Compound & Space group & Functional & Result \\
\hline
monoclinic UTiO₅ & C2/c & DFT (r2SCAN) & unit cell volume 363.4 Å³; number of formula units Z 4 \\
hexagonal HfAuAl & P6₃/mmc & hybrid DFT (HSE06) & conventional cell volume 107.2 Å³; number of atoms in the cell 6; volume per atom 17.86 Å³ \\
Hf4C2AsSe & P-6m2 & DFT-PBEsol & unit cell volume (Z = 1) 123.5 Å³; volume per atom 15.44 Å³ \\
cubic Li₂PtAl & F-43m & DFT (r2SCAN) & unit-cell volume (16 atoms) 217.3 Å³ \\
cubic La₄MgNi & F-43m & DFT (r2SCAN) & unit cell volume (96 atoms) 2915 Å³ \\
hexagonal Y₄Co₁₆B₃C & P-6m2 & DFT (r2SCAN) & unit-cell volume 292.8 Å³; number of formula units Z 1 \\
monoclinic BaSrMgO₃ & C2/c & hybrid DFT (HSE06) & conventional cell volume (48 atoms) 792.0 Å³ \\
InGa2AlSb4 & P-42m & DFT (LDA) & cell volume V 235.5 Å³; number of atoms in the cell 8; volume per atom 29.44 Å³ \\
tetragonal ZrSiSe₄ & I4₁/amd & hybrid DFT (HSE06) & cell volume 593.4 Å³; number of formula units Z 4 \\
B4P4N4Se3 & P3 & DFT (r2SCAN) & unit cell volume 1227 Å³; number of formula units Z 3 \\
orthorhombic perovskite LaTmO₃ & - & DFT (r2SCAN) & unit-cell volume 294.4 Å³; number of atoms in the cell 20 \\
Au4InSn2Sb & Pmm2 & DFT (r2SCAN) & cell volume 176.0 Å³; number of atoms in the cell 8 \\
tetragonal SrRu₂As₂ & I4/mmm & DFT (r2SCAN) & unit cell volume (Z = 2) 198.9 Å³ \\
CuGaSSe & P-3m1 & PBE+D3(BJ) & cell volume V (8 atoms) 163.8 Å³; volume per atom 20.48 Å³ \\
α-copper indium diselenide & - & MACE-MPA-0 (machine-learned potential) & conventional cell volume 406.8 Å³; number of formula units Z 4 \\
orthorhombic Co₂Cu₇Sn₃ & Imm2 & DFT-PBEsol & unit cell volume (24 atoms) 320.1 Å³ \\